{"formula": "Ca₂InTaO₆", "sg": "P4/mmm, no. 123", "xc": "vdW-DF-cx", "unit cell volume (10 atoms) [Å³]": 134.2, "volume per atom [Å³]": 13.42}
{"formula": "CdHgZnTe₃", "sg": "P3m1, no. 156", "xc": "GGA-PBE", "unit cell volume (6 atoms) [Å³]": 205.0, "volume per atom [Å³]": 34.17}
{"formula": "Mo₂SeTe₃", "sg": "Cm, no. 8", "xc": "r2SCAN+rVV10", "unit cell volume [Å³]": 587.7, "number of atoms in the cell": 24, "volume per atom [Å³]": 24.49}
{"formula": "CSi₇", "sg": "Amm2, no. 38", "xc": "GGA-PBEsol", "unit cell volume (16 atoms) [Å³]": 276.9}
{"formula": "BaCaTe₂", "sg": "P4/mmm, no. 123", "xc": "GGA-PBEsol", "unit cell volume [Å³]": 148.3, "number of atoms in the cell": 4}
{"formula": "CaSc2GaZrN5", "sg": "P3m1", "xc": "r²SCAN", "unit cell volume (Z = 1) [Å³]": 122.5}
{"formula": "Pd₂Cu₂InSn", "sg": "I4mm, no. 107", "xc": "GGA-PBEsol", "unit cell volume [Å³]": 195.6, "number of atoms in the cell": 12, "volume per atom [Å³]": 16.30}
{"formula": "B2 ZrPd", "sg": "Pm3̄m, no. 221", "xc": "optB88-vdW", "unit cell volume [Å³]": 37.45, "number of formula units Z": 1}
{"formula": "LaTi₂Ga₄", "sg": "I4/mmm, no. 139", "xc": "PET-OMat-S (machine-learned potential)", "unit cell volume (14 atoms) [Å³]": 263.1}
{"formula": "La₃OsI₃", "sg": "P2₁/m, no. 11", "xc": "GGA-PBE", "unit cell volume (Z = 2) [Å³]": 536.9}
{"formula": "Hf₃ZrO₈", "sg": "I4̄2m, no. 121", "xc": "GGA-PBEsol", "unit cell volume [Å³]": 260.8, "number of formula units Z": 2}
{"formula": "SrMnO₂(SO₄)", "sg": "P2₁, no. 4", "xc": "r2SCAN+U", "unit cell volume [Å³]": 710.1, "number of formula units Z": 6}
{"formula": "K2MnCo2O4", "sg": "Cc", "xc": "PBE+U", "unit cell volume [Å³]": 553.0, "number of formula units Z": 4}
{"formula": "Mn(BF4)2", "sg": "Pnma", "xc": "r2SCAN+U", "unit cell volume [Å³]": 504.2, "number of atoms in the cell": 44}
{"formula": "RbZnAs", "sg": "P6₃/mmc, no. 194", "xc": "r²SCAN", "unit cell volume [Å³]": 170.0, "number of formula units Z": 2}
{"formula": "alpha-BiI", "sg": "C2/m", "xc": "HSE06+D3", "unit cell volume [Å³]": 1201, "number of atoms in the cell": 32, "volume per atom [Å³]": 37.54}
{"formula": "LaIn2BiS4", "sg": "P2/m", "xc": "GGA-PBEsol", "unit cell volume [Å³]": 212.3, "number of formula units Z": 1}
{"formula": "Cs2CeSe2I2", "sg": "I4/mmm", "xc": "r2SCAN+rVV10", "unit cell volume (Z = 2) [Å³]": 589.4}
{"formula": "chalcopyrite CuGaSe2", "sg": "I-42d", "xc": "MACE-MPA-0 (machine-learned potential)", "unit cell volume [Å³]": 363.2, "number of atoms in the cell": 16}
{"formula": "Cu₂InAlS₄", "sg": "I4̄, no. 82", "xc": "r2SCAN+D3(BJ)-ATM", "unit cell volume (16 atoms) [Å³]": 312.2, "volume per atom [Å³]": 19.52}
{"formula": "indium(III) selenide", "sg": "Cm, no. 8", "xc": "optB86b-vdW", "unit cell volume [Å³]": 1048, "number of formula units Z": 8}
{"formula": "Cs2V2Te2S", "sg": "Cmmm", "xc": "r2SCAN+rVV10", "unit cell volume (Z = 4) [Å³]": 863.2, "volume per atom [Å³]": 30.83}
{"formula": "α-zirconium", "xc": "r²SCAN", "unit cell volume (2 atoms) [Å³]": 47.01, "volume per atom [Å³]": 23.51}
{"formula": "CsLi₂F₃", "sg": "I4/mmm, no. 139", "xc": "AM05", "unit cell volume [Å³]": 165.1, "number of formula units Z": 2}
{"formula": "Cs₄KCuBi₂", "sg": "R3̄m, no. 166", "xc": "BEEF-vdW", "unit cell volume (hexagonal axes, Z = 3) [Å³]": 1194}
{"formula": "tetrairon nitride", "sg": "Cmce, no. 64", "xc": "r²SCAN", "unit cell volume (60 atoms) [Å³]": 654.6}
{"formula": "NaTl₂ScF₆", "sg": "P4/mmm, no. 123", "xc": "r²SCAN", "unit cell volume [Å³]": 156.9, "number of formula units Z": 1}
{"formula": "NbNi₄", "sg": "Imma, no. 74", "xc": "r²SCAN", "unit cell volume (Z = 4) [Å³]": 235.6, "volume per atom [Å³]": 11.78}
{"formula": "RhSCl", "sg": "P6₃mc, no. 186", "xc": "r2SCAN+rVV10", "unit cell volume (6 atoms) [Å³]": 114.1}
{"formula": "Ti₃ReS₈", "sg": "Pmm2, no. 25", "xc": "r2SCAN+D3(BJ)", "unit cell volume (Z = 1) [Å³]": 223.7, "volume per atom [Å³]": 18.64}
{"formula": "alpha-gallium oxide", "sg": "R3̄c, no. 167", "xc": "GGA-PBEsol", "unit cell volume (hexagonal axes) [Å³]": 292.1, "number of atoms in the cell": 30, "volume per atom [Å³]": 9.735}
{"formula": "RhCuGe₂", "sg": "Pmc2₁, no. 26", "xc": "r²SCAN", "unit cell volume (8 atoms) [Å³]": 119.6}